compound; space group; system; theory; result
I3 Ir1; P-31m; -; rVV10; "second-order elastic constant C11 58.88 GPa; second-order elastic constant C12 19.93 GPa; second-order elastic constant C13 7.48 GPa; second-order elastic constant C33 22.93 GPa; second-order elastic constant C44 -0.04 GPa"
Dy1 Sb1; Fm-3m; 121Sb Mössbauer spectrum; r2SCAN+rVV10; "chemical isomer shift of antimony with respect to InSb 1.46 mm/s; quadrupole coupling eQV_zz at the Sb site 0.00 mm/s"